Computed values

Au3IrKC6N6 in P312, no. 149 was studied in r²SCAN, where its unit cell volume equals 309.2 Å³ and its number of formula units Z equals 1. silicon diselenide (SiSe2) in I-42d, no. 122 was studied in PET-OMat-S (machine-learned potential), where its unit cell volume (Z = 4) equals 333.8 Å³.